1. SnGeO4 (space group Cmmm, No. 65): DFT (LDA) unit cell volume 125.7 Å³, number of atoms in the cell 12
2. Cr2FeN (space group P63/mmc): DFT (LDA) unit cell volume (8 atoms) 73.50 Å³
3. MgCo2Tc2O8 (space group Imm2, No. 44): r2SCAN+U unit cell volume (26 atoms) 281.8 Å³, volume per atom 10.84 Å³
4. In5P2As2Sb (space group R3m, No. 160): GFN1-xTB (tight binding) unit cell volume (hexagonal axes) 856.1 Å³, number of formula units Z 3
5. Ta5W4Al (space group P4/mmm): DFT-r2SCAN unit cell volume 168.0 Å³, number of atoms in the cell 10, volume per atom 16.80 Å³
6. Cd6TeS4Se (space group Cm, No. 8): PET-OMat-S (machine-learned potential) unit cell volume 679.9 Å³, number of atoms in the cell 24, volume per atom 28.33 Å³
7. Ti2RhAl5 (space group C2/m): DFT-PBEsol unit cell volume (Z = 2) 243.8 Å³
8. Cs4H2BrF (space group Imma, No. 74): r2SCAN+rVV10 unit cell volume (Z = 4) 1091 Å³
9. YbMgNiH4 (space group P213, No. 198): DFT-r2SCAN unit cell volume (28 atoms) 288.7 Å³
10. AgMnCrO4 (space group Imma, No. 74): DFT-r2SCAN unit cell volume (Z = 4) 313.3 Å³
11. rock-salt SnTe (space group Fm-3m, No. 225): DFT-PBE unit cell volume 262.6 Å³, number of atoms in the cell 8, volume per atom 32.83 Å³
12. VPt2Se4Te2 (space group C2/m): DFT-PBEsol unit cell volume 392.5 Å³, number of atoms in the cell 18